Simulation summary

Formula  Symmetry  Theory  Remark  Result
AlB2-type tantalum diboride  P6/mmm, No. 191  GGA-PBEsol  -  volume of the unit cell (Z = 1) 27.12 Å³; volume per atom 9.040 Å³
HgCdSeTe  Pmm2, No. 25  GGA-PBE  -  volume of the unit cell 132.7 Å³; number of formula units Z 1
Na$_{2}$CaSnSe$_{4}$  P2/m, No. 10  r²SCAN+rVV10  -  volume of the unit cell (8 atoms) 197.7 Å³
BeBr2  Ibam  RPBE  it relaxed far from the starting structure  volume of the unit cell 509.6 Å³; number of formula units Z 4
Na$_{2}$KAlF$_{6}$  Fm$\bar{3}$m, No. 225  GGA-PBEsol  -  volume of the unit cell 602.2 Å³; number of atoms in the cell 40
δ′-niobium nitride  -  r²SCAN  -  volume of the unit cell (Z = 2) 42.61 Å³
Rb4PuF10  P4/m  r²SCAN  -  volume of the unit cell (Z = 2) 589.2 Å³
TiVIn  I4mm, No. 107  r²SCAN  -  volume of the unit cell (Z = 2) 105.4 Å³